First-principles data

crystal & symmetry & theory & result \\
\hline
Cs2MnSn3O8 & R3m & r²SCAN+U & size of the spin moment per manganese atom with spin-orbit interaction included 4.20 μB \\
Cu6IO8Br & Fm-3m & DFT (r2SCAN) & size of the spin moment per copper atom with spin-orbit interaction included 0.57 μB \\
Cr-Ni-Ir compound Cr$_2$Ni$_5$Ir & No. 55 & DFT (r2SCAN) & size of the spin moment per chromium atom with spin-orbit interaction included 2.51 μB; size of the spin moment per nickel atom with spin-orbit interaction included 0.28 μB; size of the spin moment per iridium atom with spin-orbit interaction included 0.48 μB; net spin moment with SOC 3.55 μB per formula unit \\
Sr$_2$EuUO$_6$ (strontium europium uranium oxide) & No. 14 & DFT (r2SCAN) & size of the spin moment per europium atom with spin-orbit interaction included 6.18 μB; size of the spin moment per uranium atom with spin-orbit interaction included 0.52 μB \\
Pu$_3$Sb (plutonium antimonide) & No. 221 & r²SCAN+rVV10 & size of the spin moment per plutonium atom with spin-orbit interaction included 5.40 μB; size of the spin moment per antimony atom with spin-orbit interaction included 0.17 μB; net spin moment with SOC 17.85 μB per formula unit \\
NiSbF & No. 31 & DFT (r2SCAN) & size of the spin moment per nickel atom with spin-orbit interaction included 1.09 μB \\
WMnCo2 & Fm-3m & DFT (r2SCAN) & size of the spin moment per manganese atom with spin-orbit interaction included 3.52 μB; size of the spin moment per cobalt atom with spin-orbit interaction included 1.60 μB; net spin moment with SOC 6.67 μB per formula unit \\
Tl6CoCl8 & R-3m & r²SCAN+U+rVV10 & size of the spin moment per cobalt atom with spin-orbit interaction included 2.70 μB; net spin moment with SOC 3.00 μB per formula unit \\
AgCl₈Cu₂Ir & P1̄, #2 & DFT (r2SCAN) & size of the spin moment per copper atom with spin-orbit interaction included 0.34 μB; size of the spin moment per iridium atom with spin-orbit interaction included 0.15 μB \\
MgInNpCl$_6$ (magnesium indium neptunium chloride) & No. 163 & r²SCAN+rVV10 & size of the spin moment per neptunium atom with spin-orbit interaction included 3.55 μB; net spin moment with SOC 3.87 μB per formula unit \\
SrPdNpO6 & P-31c & DFT (r2SCAN) & size of the spin moment per neptunium atom with spin-orbit interaction included 0.95 μB; net spin moment with SOC 0.94 μB per formula unit \\
Rb$_4$PuF$_{10}$ (rubidium plutonium fluoride) & No. 83 & DFT (r2SCAN) & size of the spin moment per plutonium atom with spin-orbit interaction included 2.62 μB; net spin moment with SOC 1.86 μB per formula unit \\
Li3PuO4 & I4/mmm & r²SCAN+U & size of the spin moment per plutonium atom with spin-orbit interaction included 2.51 μB \\
RbPb$_2$PuBr$_8$ (rubidium lead plutonium bromide) & No. 10 & r²SCAN+rVV10 & size of the spin moment per plutonium atom with spin-orbit interaction included 4.64 μB; net spin moment with SOC 4.86 μB per formula unit \\
Li$_3$CeU$_3$Se$_8$ (lithium cerium uranium selenide) & No. 166 & r²SCAN+rVV10 & size of the spin moment per cerium atom with spin-orbit interaction included 0.88 μB; size of the spin moment per uranium atom with spin-orbit interaction included 2.32 μB; net spin moment with SOC 8.64 μB per formula unit \\
Rb$_2$CoPu$_3$O$_{12}$ (rubidium cobalt plutonium oxide) & No. 2 & r²SCAN+U & size of the spin moment per cobalt atom with spin-orbit interaction included 2.84 μB; net spin moment with SOC 8.76 μB per formula unit \\
BiFe$_2$OsO$_8$ (bismuth iron osmium oxide) & No. 65 & r²SCAN+U & size of the spin moment per iron atom with spin-orbit interaction included 3.94 μB; size of the spin moment per osmium atom with spin-orbit interaction included 0.42 μB \\
Hf-Fe-Al compound HfFeAl$_2$ & No. 62 & DFT (r2SCAN) & size of the spin moment per iron atom with spin-orbit interaction included 1.91 μB; net spin moment with SOC 0.18 μB per formula unit \\
Hf$_2$CoAs$_2$ (hafnium cobalt arsenide) & No. 194 & DFT (r2SCAN) & size of the spin moment per cobalt atom with spin-orbit interaction included 0.83 μB; net spin moment with SOC 0.83 μB per formula unit \\
W-Fe compound WFe$_5$ & No. 123 & DFT (r2SCAN) & size of the spin moment per tungsten atom with spin-orbit interaction included 0.32 μB; net spin moment with SOC 11.74 μB per formula unit \\
Ti5WZn2 & I4/mmm & DFT (r2SCAN) & size of the spin moment per tungsten atom with spin-orbit interaction included 0.22 μB; net spin moment with SOC 2.85 μB per formula unit \\
Cm(HF)(BF$_4$)$_2$F & No. 11 & DFT (r2SCAN) & magnitude of the Cm spin magnetic moment with spin-orbit coupling 6.18 μB \\
PbInPuCl6 & P-31c & r²SCAN+U & size of the spin moment per plutonium atom with spin-orbit interaction included 4.56 μB; net spin moment with SOC 4.86 μB per formula unit \\
GdSeAt & No. 59 & r²SCAN+rVV10 & size of the spin moment per gadolinium atom with spin-orbit interaction included 6.96 μB \\